With r2SCAN+rVV10, we obtain for SrF2(110) on top of SrRuO3(100) (remark: this method missed its lab check) a film's through-thickness static dielectric constant κ of 6.44.